Calculated properties

- hexagonal PaCoGeH in P6̄m2: DFT-r2SCAN energy above hull 0.0 meV/atom, cohesive energy 4.91 eV/atom, states at Fermi level 0.34 per eV per atom, unenhanced Sommerfeld coefficient 3.20 mJ/(mol K²), density 10.94 g/cm³, formation energy with spin-orbit coupling -0.600 eV/atom
- monoclinic Al₂O₃ (alumina) in C2/m: DFT-r2SCAN isochoric heat capacity (50 K) 5.5 J/(mol K), isochoric heat capacity (100 K) 21.0 J/(mol K), isochoric heat capacity (200 K) 55.0 J/(mol K), isochoric heat capacity (298 K) 79.5 J/(mol K), isochoric heat capacity (600 K) 109.5 J/(mol K), isochoric heat capacity (1000 K) 118.5 J/(mol K) [expt.: Al2O3 (corundum, R-3c): heat capacity = 79.5 J/(mol K) (298 K)]
- monoclinic Rb₃Sn₂(SO₄)₂Cl₃ in C2/m: DFT-r2SCAN isochoric heat capacity (50 K) 155 J/(mol K), isochoric heat capacity (100 K) 239 J/(mol K), isochoric heat capacity (200 K) 310 J/(mol K), isochoric heat capacity (298 K) 349 J/(mol K), isochoric heat capacity (600 K) 409 J/(mol K), isochoric heat capacity (1000 K) 432 J/(mol K)
- tetragonal La₂Au₃Ga₄Al in P4̄m2: DFT-r2SCAN energy above hull 20 meV/atom, cohesive energy 4.06 eV/atom, states at Fermi level 0.36 per eV per atom, unenhanced Sommerfeld coefficient 8.5 mJ/(mol K²), density 9.46 g/cm³, formation energy with spin-orbit coupling -0.772 eV/atom
- Tl2Mn(H2P2O7)2·2H2O in P-1: r2SCAN+U vibrational entropy (50 K) 93 J/(mol K), vibrational entropy (100 K) 208 J/(mol K), vibrational entropy (200 K) 397 J/(mol K), vibrational entropy (298 K) 549 J/(mol K), vibrational entropy (600 K) 908 J/(mol K), vibrational entropy (1000 K) 1231 J/(mol K)
- CaV2O4 in P21/c: r2SCAN+U isochoric heat capacity (50 K) 7.7 J/(mol K), isochoric heat capacity (100 K) 39.9 J/(mol K), isochoric heat capacity (200 K) 101.5 J/(mol K), isochoric heat capacity (298 K) 133.0 J/(mol K), isochoric heat capacity (600 K) 162.4 J/(mol K), isochoric heat capacity (1000 K) 170.1 J/(mol K)
- trigonal CoNi₂ in P3̄m1: PBEsol+DMFT electronic heat capacity coefficient γ 53.19 mJ/(mol K²)
- tetragonal Sc₂RhGa₈ in P4/mmm: DFT-r2SCAN energy above hull 0.0 meV/atom, cohesive energy 3.85 eV/atom, states at Fermi level 0.32 per eV per atom, unenhanced Sommerfeld coefficient 8.1 mJ/(mol K²), density 6.74 g/cm³
- TiNbCrMn in F-43m: DFT-r2SCAN energy above hull 100 meV/atom, cohesive energy 4.42 eV/atom, states at Fermi level 0.94 per eV per atom, unenhanced Sommerfeld coefficient 8.84 mJ/(mol K²), density 7.19 g/cm³
- cubic RuRh₇ in Fm3̄m: DFT-r2SCAN energy above hull 23 meV/atom, cohesive energy 5.53 eV/atom, states at Fermi level 1.26 per eV per atom, unenhanced Sommerfeld coefficient 23.76 mJ/(mol K²), density 12.46 g/cm³
- tetragonal KZnSb in P4/nmm: PET-OMAD-S (machine-learned potential) lowest optical phonon at the zone centre (negative if imaginary) 40.66 cm⁻¹, mean linear thermal expansion coefficient at 300 K 30.56 10⁻⁶/K, thermal expansion coefficient across the c axis at 300 K 13.63 10⁻⁶/K, thermal expansion coefficient along the c axis at 300 K 64.42 10⁻⁶/K, mean Grüneisen parameter at 300 K 1.503, heat capacity at constant pressure at 300 K 76.11 J/(mol K)
- tetragonal Be₂GeSiN₄ in I4̄: DFT-r2SCAN vibrational entropy (50 K) 0.8 J/(mol K), vibrational entropy (100 K) 7.2 J/(mol K), vibrational entropy (200 K) 34.4 J/(mol K), vibrational entropy (298 K) 68.8 J/(mol K), vibrational entropy (600 K) 167.2 J/(mol K), vibrational entropy (1000 K) 257.6 J/(mol K)